First-principles data

Task: estimate the PET-OMat-S (machine-learned potential) result for RbWO3 [Pm-3m].
Answer: volume of the unit cell (Z = 1) 66.97 Å³ and volume per atom 13.39 Å³